Calculated properties

| compound | symmetry | case | theory | remark | result |
|---|---|---|---|---|---|
| Ca2LaAu3 | Cmmm | - | r2SCAN | - | bulk modulus 61 GPa |
| Tl2Pb2Se3 | C2/m | - | HSE06 | - | theoretical band gap 0.65 eV |
| Ba2Mn3GaGeAs3 | P1 | double counting: fixed, bands: r2scan, kelvin: 600 | r²SCAN+DMFT at 600 K with a fixed double counting, paramagnetic, with an assumed rate for phonons | - | resistivity at 600 K by DMFT 984 μΩ cm; paramagnet's Seebeck coefficient at 600 K by DMFT 9 μV/K |
| Ti2VAlC | P4/mmm | - | r2SCAN | - | shear modulus 108 GPa; Young's modulus 266 GPa; Poisson ratio 0.23; density 4.43 g/cm³; hydrostatic bulk modulus 165 GPa; universal anisotropy index 0.15 |
| V5Mo4Co | P4/mmm | - | r2SCAN | - | volume 13.9 Å³ per atom |
| Ba3CaTe4 | Cmmm | - | optB88-vdW | - | lowest optical phonon at the zone centre (negative if imaginary) 40.97 cm⁻¹ |
| HfZr12Bi3 | Pmmm | - | r2SCAN | - | interband ε2 (0.5 eV) 110; interband ε2 (0.75 eV) 67; interband ε2 (1 eV) 40; interband ε2 (1.25 eV) 28; interband ε2 (1.5 eV) 25; interband ε2 (2 eV) 23 |
| CsIrP | P4/nmm | - | r²SCAN+rVV10 | - | unscreened plasma energy of free electrons 2.76 eV; least unscreened plasma energy over polarisations 1.04 eV; sunlight absorbed by an opaque piece 67 %; daylight through a 10 nm film 57 %; width of hyperbolic range 0.30 eV; mean interband ε2 from 800 to 2500 nm 6.6 |
| In5Ge | Cmmm | - | r2SCAN | - | formation energy 0.10 eV per atom |
| CaBiTeO6 | P-31c | - | r2SCAN | - | mean Bader charge (Ca) 1.68 e; mean Bader charge (Bi) 2.22 e; mean Bader charge (Te) 3.40 e; mean Bader charge (O) -1.22 e |
| Y3Au(010) surface | Pnma | top layer Y, then YAu | r2SCAN | - | work function 2.83 eV |
| Pt3Sb2 | Ibam | - | HSE06 | - | theoretical band gap 0.00 eV |
| diamond (C) | - | tin–tin complex (SnC–SnC) | r2SCAN | Sn_C–Sn_C(0) may not be converged | metastable transition level above valence band (0/-1) 4.00 eV |
| La2Ir3PtGe4 | P-4m2 | - | r2SCAN | - | plasma frequency 3.81 eV; rms Fermi velocity 4.66 ×10⁵ m/s; resistivity times mean free path 16.8 ×10⁻¹⁶ Ω m²; lowest plasma frequency 1.78 eV; highest plasma frequency 4.49 eV; resistivity times mean free path along best axis 12.1 ×10⁻¹⁶ Ω m² |
| Na2TaNbSe4 | P-6m2 | - | r2SCAN | - | electron mass (in the ab plane) 0.77 m_e; electron mass (along c) 0.41 m_e |
| 4H-SiC | - | carbon–germanium complex (CSi–GeSi) | HSE06 | - | binding energy (positive if they attract) (Fermi level at the valence band's top) 0.09 eV; binding energy (positive if they attract) (Fermi level at mid-gap) 0.09 eV; binding energy (positive if they attract) (Fermi level at the conduction band's bottom) 0.09 eV; binding energy (positive if they attract) (between neutral defects) 0.09 eV |
| NaBa2AgO4 | P4/mmm | - | r2SCAN | - | isochoric specific heat at 298 K 0.369 J/(g K) |
| Fe3(PO4)2(OH)2 | P21/c | - | HSE06 | - | sizes of the largest moments within atomic spheres (Fe) 4.02 μB |
| ZnTiO3 | Cmc2_1 | - | r2SCAN | - | rms displacement along one axis (O, 0 K) 5.6 pm; rms displacement along one axis (O, 300 K) 8.5 pm; rms displacement along one axis (Ti, 0 K) 4.2 pm; rms displacement along one axis (Ti, 300 K) 7.7 pm; rms displacement along one axis (Zn, 0 K) 4.5 pm; rms displacement along one axis (Zn, 300 K) 9.5 pm |
| HfTa3C2 | P-3m1 | - | r2SCAN | - | mean interband ε2 from 800 to 2500 nm 26 |
| Si3Ge2Sn | Imm2 | - | PBEsol | - | formation energy 0.08 eV per atom |
| Fe3Pt2Al | P2/m | - | r2SCAN | - | shear modulus 60 GPa; Young's modulus 164 GPa |
| Y3MgSn2 | P-62m | - | r2SCAN | - | density 5.30 g/cm³; energy above competing phases 94 meV/atom; cohesive energy 4.09 eV/atom; states at Fermi level 0.36 per eV per atom |
| V8Ga4BC3 | R3m | -1.6% biaxial strain in the (0001) plane | PBEsol | - | density of states within about 0.4 eV of the Fermi level 0.492 states/eV per atom; energy relative to the unstrained cell 6.999 meV/atom; mean in-plane stress, positive in tension -5.931 GPa |
| CaCuCl3 | C2/c | - | r²SCAN+rVV10 | - | hole mass (along c) 2.0 m_e |
| MgZn2-type ThTc2 | - | spin-paired calculation | r2SCAN | - | volume 19.3 Å³ per atom |
| Cs2Ba2AsSb | P4mm | at 0.5 gigapascals | r2SCAN | - | lowest optical phonon at the zone centre (negative if imaginary) 22.28 cm⁻¹; mean electronic relative permittivity 5.957; long-wavelength refractive index (mean over directions) 2.441 |
| Rb2NiPdCl6 | Fm-3m | - | r²SCAN+U | - | theoretical band gap 0.58 eV |
| BaCuSn2S4 | Cmcm | - | r2SCAN | - | mean Bader basin volume (Ba) 26.6 Å³; mean Bader basin volume (Cu) 13.2 Å³; mean Bader basin volume (Sn) 20.0 Å³; mean Bader basin volume (S) 27.1 Å³ |
| Sr4Mg3Ag | P4/mmm | (110) surface, 14.3 Å film | HSE06 | - | density of states within about 0.2 eV of the Fermi level 0.722 states/eV per atom |
| Zr10Ga3Bi3 | P-62m | Ta substituting for Zr (next to 3 Bi, 3 Ga and 2 Zr), 10% Ta | optB88-vdW | - | density of states within about 0.4 eV of the Fermi level 0.657 states/eV per atom |
| ScHf2N3 | P-3m1 | - | PBEsol | - | resistivity times mean free path, ρλ (in the basal plane) 8.486 10⁻¹⁶ Ω m²; resistivity times mean free path, ρλ (along c) 11.29 10⁻¹⁶ Ω m²; Poisson's ratio (Hill average) 0.218; longitudinal speed of sound in a polycrystal 6.753 km/s; transverse speed of sound in a polycrystal 4.056 km/s; elastic Debye temperature 595.2 K |